With r2SCAN meta-GGA, we obtain for La2IrZn3 (Cm, monoclinic) (remark: metallic, and in good metals electrons carry most of the heat) a B/G of 4.40, a longitudinal wave velocity of 3.32 km s⁻¹, a shear wave velocity of 1.39 km s⁻¹, a mean acoustic wave velocity of 1.57 km s⁻¹, a Debye temperature TD of 168 K and a κ_min of 0.44 W/m·K.
Calculations on Sr6Mn2RuO12 (C2/m) with r2SCAN+U (remark: metallic, and in good metals electrons carry most of the heat) yield a B/G of 1.99, a longitudinal wave velocity of 6.31 km s⁻¹, a shear wave velocity of 3.46 km s⁻¹, a mean acoustic wave velocity of 3.86 km s⁻¹, a Debye temperature TD of 484 K and a κ_min of 1.3 W/m·K.